crystal & space group & functional & result \\
\hline
MnAl2O4 spinel & Fd-3m & DFT (PBEsol) & cell volume V 548.2 Å³; number of formula units Z 8; volume per atom 9.789 Å³ \\
TiPbSe & P4/nmm & BEEF-vdW & cell volume V 137.6 Å³; number of atoms in the cell 6 \\
Ta2V3Fe & R-3m & r²SCAN+rVV10 & cell volume V (hexagonal axes, Z = 3) 255.7 Å³; volume per atom 14.20 Å³ \\
Cs4CdGe2O7 & P-1 & DFT (r2SCAN) & cell volume V 321.0 Å³; number of formula units Z 1; volume per atom 22.93 Å³ \\
tetragonal NbRb$_3$O$_8$ & No. 121 & SevenNet-0 (machine-learned potential) & cell volume V 432.9 Å³; number of formula units Z 2 \\
monoclinic WOSBr$_6$ & No. 5 & r²SCAN+rVV10 & cell volume V 503.3 Å³; number of formula units Z 2; volume per atom 27.96 Å³ \\
Gd3AsS2 & P-3m1 & DFT (r2SCAN) & cell volume V (Z = 1) 138.3 Å³; volume per atom 23.05 Å³ \\
cubic Ni$_2$Si & No. 225 & DFT (r2SCAN) & cell volume V (12 atoms) 145.8 Å³; volume per atom 12.15 Å³ \\
K2MgGeSe3S & Cm & DFT (PBEsol) & cell volume V 408.2 Å³; number of formula units Z 2 \\
LaAuO3 & C2/m & hybrid DFT (HSE06) & cell volume V 305.2 Å³; number of atoms in the cell 20 \\
rhombohedral AlGa$_4$P$_5$ & No. 160 & DFT (r2SCAN) & cell volume V (hexagonal axes, 30 atoms) 608.3 Å³ \\
thiogallate-type Al$_2$CdSe$_4$ & - & DFT (PBE) & cell volume V 374.5 Å³; number of formula units Z 2; volume per atom 26.75 Å³ \\